Calculated properties

Formula; Space group; Theory; Result
Gd2CuO4; I4/mmm, #139; r2SCAN0; cell volume (Z = 2) 177.2 Å³
Sr2Zn2SnSi; Pmmn; r²SCAN; "cell volume 312.4 Å³; number of atoms in the cell 12"
TlGa4AlSb6; P3m1, #156; HISS+SOC; "cell volume (Z = 1) 355.1 Å³; volume per atom 29.59 Å³"
La12Ni6Bi; Im-3, #204; r²SCAN; "cell volume 1088 Å³; number of atoms in the cell 38"